First-principles data

Calculations on La2MoO6 (space group I41/acd) with r²SCAN yield a mean α_L (100 K) of 5.9 ×10⁻⁶ K⁻¹, a mean α_L (200 K) of 9.0 ×10⁻⁶ K⁻¹, a mean α_L (300 K) of 10.2 ×10⁻⁶ K⁻¹, a mean α_L (400 K) of 10.8 ×10⁻⁶ K⁻¹, a mean α_L (500 K) of 11.0 ×10⁻⁶ K⁻¹ and a mean α_L (700 K) of 11.3 ×10⁻⁶ K⁻¹. With r²SCAN+rVV10, we obtain for BeTe4Zn3 (space group P-43m) a mean α_L (100 K) of 4.6 ×10⁻⁶ K⁻¹, a mean α_L (200 K) of 7.6 ×10⁻⁶ K⁻¹, a mean α_L (300 K) of 8.5 ×10⁻⁶ K⁻¹, a mean α_L (400 K) of 8.9 ×10⁻⁶ K⁻¹, a mean α_L (500 K) of 9.1 ×10⁻⁶ K⁻¹ and a mean α_L (700 K) of 9.3 ×10⁻⁶ K⁻¹. With r²SCAN, we obtain for CoGa3 (space group P42/mnm) a mean α_L (100 K) of 5.5 ×10⁻⁶ K⁻¹, a mean α_L (200 K) of 8.7 ×10⁻⁶ K⁻¹, a mean α_L (300 K) of 9.7 ×10⁻⁶ K⁻¹, a mean α_L (400 K) of 10.2 ×10⁻⁶ K⁻¹, a mean α_L (500 K) of 10.4 ×10⁻⁶ K⁻¹ and a mean α_L (700 K) of 10.7 ×10⁻⁶ K⁻¹. With r²SCAN, we obtain for AsTa (space group I41md) a mean α_L (1000 K) of 6.5 ×10⁻⁶ K⁻¹ and a mean α_L (1300 K) of 6.6 ×10⁻⁶ K⁻¹. With r²SCAN, we obtain for Al2Ge2O7 (space group C2/c) a mean α_L (200 K) of 1.3 ×10⁻⁶ K⁻¹, a mean α_L (300 K) of 2.6 ×10⁻⁶ K⁻¹, a mean α_L (400 K) of 3.4 ×10⁻⁶ K⁻¹, a mean α_L (500 K) of 3.9 ×10⁻⁶ K⁻¹, a mean α_L (700 K) of 4.4 ×10⁻⁶ K⁻¹ and a mean α_L (1000 K) of 4.8 ×10⁻⁶ K⁻¹.